Calculated properties

DFT-r2SCAN predicts that BaTeO2(SO4) (P1) has a unit-cell volume (36 atoms) of 575.3 Å³.